DFT results

According to SevenNet-0 (machine-learned potential), bcc indium metal has a cell volume V (2 atoms) of 55.68 Å³ and a volume per atom of 27.84 Å³.
According to optB86b-vdW, Na₂CdSnS₄ (C2) has a cell volume V (Z = 2) of 421.4 Å³ and a volume per atom of 26.34 Å³.
At the PET-MAD-S 1.6 (machine-learned potential) level, HfVRe (Imma) shows a cell volume V of 198.3 Å³ and a number of atoms in the cell of 12.
According to GFN1-xTB (tight binding), Ti₃O (R3̄c) has a cell volume V (hexagonal axes, Z = 6) of 336.0 Å³.
According to r2SCAN+U, Ni(BF₄)F₂ (P1̄) has a cell volume V (Z = 2) of 187.8 Å³.
At the r2SCAN+rVV10 level, Y₂Mn₃Cu (P6₃/mmc) shows a cell volume V (Z = 2) of 224.8 Å³.
According to r2SCAN, TiPtSi (F-43m) has a cell volume V (12 atoms) of 202.0 Å³ and a volume per atom of 16.83 Å³.
At the MACE-MPA-0 (machine-learned potential) level, CeNO₄ (Cmcm) shows a cell volume V of 414.7 Å³ and a number of formula units Z of 4.
According to SevenNet-0 (machine-learned potential), Mo₃FeN₄ (P2/m) has a cell volume V (8 atoms) of 79.48 Å³ and a volume per atom of 9.935 Å³.
At the LDA level, TaNSe (P2₁/c) shows a cell volume V (Z = 4) of 169.3 Å³.
At the rMS-RPBEl level, ZrCu₂Ge (Fm3̄m) shows a cell volume V of 241.0 Å³ and a number of atoms in the cell of 16.
According to PBEsol, HfSn2GeO8 (P2/m) has a cell volume V (Z = 1) of 138.5 Å³.
According to r2SCAN+rVV10, NaOH·H₂O (P2) has a cell volume V of 52.08 Å³ and a number of atoms in the cell of 6.
According to PBE, HfSi₂O₆ (C222) has a cell volume V (18 atoms) of 310.1 Å³.
According to SevenNet-l3i5+D3(BJ) (machine-learned potential), LiNbOsSn (F-43m) has a cell volume V (Z = 4) of 253.6 Å³ and a volume per atom of 15.85 Å³.
According to r2SCAN+rVV10, Cu₄ZrTe₄ (I4̄2m) has a cell volume V of 439.2 Å³ and a number of atoms in the cell of 18.